Computed values

According to HSE06, Mg2Y3Ag (P4/mmm) (on the lattice of Mg2Sc3Ag) has a calculated band gap of 0.0 eV.
According to HSE06, Hg2P3Br (Pbcn) has a calculated band gap of 1.6 eV.
At the HSE06 level, yttrium uranium chloride (YUCl6) (R-3) shows a calculated band gap of 3.0 eV.
According to HSE06, RbSbO2 (C2/c) has a calculated band gap of 3.2 eV.
At the HSE06 level, rubidium sodium gallium oxide (Rb2NaGaO3) (C2/m) shows a calculated band gap of 4.3 eV.
According to rev-vdW-DF2, Sb8Te3 (R-3m) has a calculated band gap of 0.0 eV.
According to r2SCAN, La12GeSi5 (Immm) has a calculated band gap of 0.0 eV.
According to r2SCAN, Ag3GaP2O8 (C2/m) has a calculated band gap of 2.0 eV.
At the TASK level, KLiZn3O4 (Cm) shows a calculated band gap of 3.1 eV.
At the HSE06 level, La3CuO2Se3 (Pnma) shows a calculated band gap of 1.5 eV.
According to HSE06, tantalum selenide (Ta2Se3) (C2/m) has a calculated band gap of 0.0 eV.
At the r2SCAN level, MnCuZnGa (Pmmm) shows a calculated band gap of 0.0 eV.
According to HSE06, Ce2PuTaN5 (Cmc21) has a calculated band gap of 0.8 eV.
According to r²SCANh, thallium tin sulfide (Tl2SnS3) (C2/m) (at the r2SCAN+rVV10 geometry) has a calculated band gap of 1.6 eV. When Tl2SnS3 (C2/m) is measured, the band gap is 1.44 eV (monoclinic).
At the HSE12s level, Ga6N2P2SbAs (P1) shows a calculated band gap of 0.0 eV.
According to HSE06, intermetallic YMo2Fe5Co5 (P-1) has a calculated band gap of 0.0 eV.
According to r2SCAN, Mg2SiSe4 (I-42m) has a calculated band gap of 3.3 eV.
At the r²SCAN+U level, Mn4SnH2Si4B2O18 (P-1) shows a calculated band gap of 3.5 eV.
According to HSE06, K2Mg2AsP (P4mm) has a calculated band gap of 2.3 eV.
According to r2SCAN, Nb3Si5C8 (P3m1) (+2.4% strain along the [1-100] axis, no transverse cell relaxation) has a calculated band gap of 0.0 eV.
According to HSE06, magnesium zinc oxide (Mg4ZnO5) (R-3m) has a calculated band gap of 5.3 eV.
According to WC, LaBi2O4Br (P4/mmm) (+1.6% uniaxial strain along [100]) has a calculated band gap of 0.8 eV.
According to PBEsol+DMFT, intermetallic Ta2Co (I4/mcm) has a calculated band gap of 0.0 eV. Experimentally, Ta2Co (I4/mcm) has a band gap of 0 eV (C16, a metal, no gap).
According to rMS-RPBEl, Pb2CdZnSe4 (Pm) (at 0.5 GPa) has a calculated band gap of 1.4 eV.